Calculated properties

- hexagonal La10Ga3As3 [P-62m, hexagonal]: DFT (r2SCAN) calculated energy gap 0.00 eV
- tetragonal Ti3Co2Al [P4/mmm, tetragonal]: DFT (r2SCAN) calculated energy gap 0.00 eV
- alpha-Li3N, on the r2SCAN structure: G0W0@PBE calculated energy gap 2.08 eV [lab value: band gap = 2.2 eV (300 K)]
- monoclinic IrPdSb [P21/m, monoclinic]: hybrid DFT (HSE06) calculated energy gap 0.00 eV